First-principles data

Task: estimate the Boltzmann equation in PET-OMat (on a structure that the potential relaxed and DFT didn't) result for BaGeB2O6 (space group R-3, #148) (temperature: 300).
Answer: free path beyond which half of the heat is carried at 300 K by the Boltzmann equation in a learned potential 22.2 nm

Q: What does Boltzmann equation in PET-MAD (on a structure that the potential relaxed and DFT didn't) give for Bi2SnTe4 (space group R-3m, #166) (temperature: 300)?
A: The free path beyond which half of the heat is carried at 300 K by the Boltzmann equation in a learned potential is 15.1 nm.